Q: What does WC give for FeHSe2 in #58 (remark: another spin order may be lower)?
A: The total magnetic moment is 1.16 μB/formula unit.

Task: estimate the LAK result for Ag3Fe2Ni3 in #99 (remark: another spin order may be lower).
Answer: total magnetic moment 8.69 μB/formula unit